Simulation summary

Crystal & Space group & Method & N(E_F) [per eV per atom] \\
\hline
Mg2Cu2SbAs & Pm, #6 & DFT-r2SCAN & 0.067 \\